{"formula": "LaZnGa4", "sg": "P6/mmm", "xc": "r²SCAN", "C_abs/V of a small sphere in water (400–700 nm) [μm²/μm³]": 11, "C_abs/V of a small sphere in water (700–1350 nm) [μm²/μm³]": 2.6}
{"formula": "La2GaGe2", "sg": "C2/m", "xc": "r²SCAN", "C_abs/V of a small sphere in water (400–700 nm) [μm²/μm³]": 13, "C_abs/V of a small sphere in water (700–1350 nm) [μm²/μm³]": 5.2}
{"formula": "ScPtGaAl", "sg": "Cmc21", "xc": "r²SCAN", "C_abs/V of a small sphere in water (400–700 nm) [μm²/μm³]": 16, "C_abs/V of a small sphere in water (700–1350 nm) [μm²/μm³]": 5.1}
{"formula": "ordered LaAu2Ge0.5Si1.5", "sg": "P-4m2", "xc": "r²SCAN", "C_abs/V of a small sphere in water (400–700 nm) [μm²/μm³]": 14, "C_abs/V of a small sphere in water (700–1350 nm) [μm²/μm³]": 7.0}
{"formula": "Sr2InSnN", "sg": "P21/m", "xc": "r2SCAN+rVV10", "C_abs/V of a small sphere in water (400–700 nm) [μm²/μm³]": 14, "C_abs/V of a small sphere in water (700–1350 nm) [μm²/μm³]": 2.7}
{"formula": "CuIn5", "sg": "I4/mcm", "xc": "r²SCAN", "C_abs/V of a small sphere in water (400–700 nm) [μm²/μm³]": 5.3, "C_abs/V of a small sphere in water (700–1350 nm) [μm²/μm³]": 1.3}
{"formula": "Sr3In2Sn4", "sg": "C2/m", "xc": "r²SCAN", "C_abs/V of a small sphere in water (400–700 nm) [μm²/μm³]": 12, "C_abs/V of a small sphere in water (700–1350 nm) [μm²/μm³]": 6.3}
{"formula": "BaPd3Sn2", "sg": "P6mm", "xc": "r²SCAN", "C_abs/V of a small sphere in water (400–700 nm) [μm²/μm³]": 22, "C_abs/V of a small sphere in water (700–1350 nm) [μm²/μm³]": 8.3}
{"formula": "Ba2MgAg3Bi4", "sg": "P-4m2", "xc": "r2SCAN+rVV10", "C_abs/V of a small sphere in water (400–700 nm) [μm²/μm³]": 12, "C_abs/V of a small sphere in water (700–1350 nm) [μm²/μm³]": 8.1}
{"formula": "Y2Ga2Al", "sg": "Immm", "xc": "r²SCAN", "C_abs/V of a small sphere in water (400–700 nm) [μm²/μm³]": 17, "C_abs/V of a small sphere in water (700–1350 nm) [μm²/μm³]": 5.8}
{"formula": "HfTiRuRh", "sg": "F-43m", "xc": "r²SCAN", "C_abs/V of a small sphere in water (400–700 nm) [μm²/μm³]": 11, "C_abs/V of a small sphere in water (700–1350 nm) [μm²/μm³]": 6.3}
{"formula": "LiPdCd", "sg": "P3m1", "xc": "r²SCAN", "C_abs/V of a small sphere in water (400–700 nm) [μm²/μm³]": 23, "C_abs/V of a small sphere in water (700–1350 nm) [μm²/μm³]": 6.4}
{"formula": "LaRhPdIn", "sg": "P-3m1", "xc": "r²SCAN", "C_abs/V of a small sphere in water (400–700 nm) [μm²/μm³]": 20, "C_abs/V of a small sphere in water (700–1350 nm) [μm²/μm³]": 6.0}
{"formula": "ScRh4CuIn2", "sg": "P4/mmm", "xc": "r²SCAN", "C_abs/V of a small sphere in water (400–700 nm) [μm²/μm³]": 14, "C_abs/V of a small sphere in water (700–1350 nm) [μm²/μm³]": 5.0}
{"formula": "Ba3Zn2Si4", "sg": "C2/m", "xc": "r²SCAN", "C_abs/V of a small sphere in water (400–700 nm) [μm²/μm³]": 12, "C_abs/V of a small sphere in water (700–1350 nm) [μm²/μm³]": 5.8}
{"formula": "CaAu2Al", "sg": "R-3m", "xc": "r²SCAN", "C_abs/V of a small sphere in water (400–700 nm) [μm²/μm³]": 35, "C_abs/V of a small sphere in water (700–1350 nm) [μm²/μm³]": 4.4}
{"formula": "Ca2InBiAs", "sg": "P21/m", "xc": "r2SCAN+rVV10", "C_abs/V of a small sphere in water (400–700 nm) [μm²/μm³]": 22, "C_abs/V of a small sphere in water (700–1350 nm) [μm²/μm³]": 5.4}
{"formula": "CeTcPH", "sg": "P4/nmm", "xc": "r²SCAN", "C_abs/V of a small sphere in water (400–700 nm) [μm²/μm³]": 18, "C_abs/V of a small sphere in water (700–1350 nm) [μm²/μm³]": 5.6}
{"formula": "CaSb", "sg": "P-62m", "xc": "r2SCAN+rVV10", "C_abs/V of a small sphere in water (400–700 nm) [μm²/μm³]": 12, "C_abs/V of a small sphere in water (700–1350 nm) [μm²/μm³]": 1.7}
{"formula": "Ti4Pd4Au", "sg": "I4/mmm", "xc": "r²SCAN", "C_abs/V of a small sphere in water (400–700 nm) [μm²/μm³]": 11, "C_abs/V of a small sphere in water (700–1350 nm) [μm²/μm³]": 4.6}
{"formula": "Hf2Pd2Al", "sg": "P4/mbm", "xc": "r²SCAN", "C_abs/V of a small sphere in water (400–700 nm) [μm²/μm³]": 15, "C_abs/V of a small sphere in water (700–1350 nm) [μm²/μm³]": 4.2}
{"formula": "Ca2Zn2In", "sg": "Immm", "xc": "r²SCAN", "C_abs/V of a small sphere in water (400–700 nm) [μm²/μm³]": 23, "C_abs/V of a small sphere in water (700–1350 nm) [μm²/μm³]": 4.9}
{"formula": "Mg14NiZn", "sg": "Amm2", "xc": "r²SCAN", "C_abs/V of a small sphere in water (400–700 nm) [μm²/μm³]": 5.8, "C_abs/V of a small sphere in water (700–1350 nm) [μm²/μm³]": 1.7}
{"formula": "SrAuGe", "sg": "P63/mmc", "xc": "r²SCAN", "C_abs/V of a small sphere in water (400–700 nm) [μm²/μm³]": 32, "C_abs/V of a small sphere in water (700–1350 nm) [μm²/μm³]": 6.1}
{"formula": "Gd3GaN", "sg": "Pm-3m", "xc": "r²SCAN", "C_abs/V of a small sphere in water (400–700 nm) [μm²/μm³]": 16, "C_abs/V of a small sphere in water (700–1350 nm) [μm²/μm³]": 4.1}
{"formula": "Sc3Ni2Ge3", "sg": "Cmcm", "xc": "r²SCAN", "C_abs/V of a small sphere in water (400–700 nm) [μm²/μm³]": 14, "C_abs/V of a small sphere in water (700–1350 nm) [μm²/μm³]": 5.9}
{"formula": "YPdGa2Al", "sg": "I-4m2", "xc": "r²SCAN", "C_abs/V of a small sphere in water (400–700 nm) [μm²/μm³]": 17, "C_abs/V of a small sphere in water (700–1350 nm) [μm²/μm³]": 6.3}
{"formula": "CaMgCu", "sg": "P-62m", "xc": "r²SCAN", "C_abs/V of a small sphere in water (400–700 nm) [μm²/μm³]": 33, "C_abs/V of a small sphere in water (700–1350 nm) [μm²/μm³]": 2.9}
{"formula": "LaY2Si4", "sg": "Immm", "xc": "r²SCAN", "C_abs/V of a small sphere in water (400–700 nm) [μm²/μm³]": 16, "C_abs/V of a small sphere in water (700–1350 nm) [μm²/μm³]": 5.1}
{"formula": "ScSe5", "sg": "Cmcm", "xc": "r2SCAN+rVV10", "C_abs/V of a small sphere in water (400–700 nm) [μm²/μm³]": 22, "C_abs/V of a small sphere in water (700–1350 nm) [μm²/μm³]": 4.6}
{"formula": "Ba3CuAu3", "sg": "Imm2", "xc": "r²SCAN", "C_abs/V of a small sphere in water (400–700 nm) [μm²/μm³]": 31, "C_abs/V of a small sphere in water (700–1350 nm) [μm²/μm³]": 8.2}
{"formula": "Pd5Ga3", "sg": "Cmmm", "xc": "r²SCAN", "C_abs/V of a small sphere in water (400–700 nm) [μm²/μm³]": 18, "C_abs/V of a small sphere in water (700–1350 nm) [μm²/μm³]": 4.9}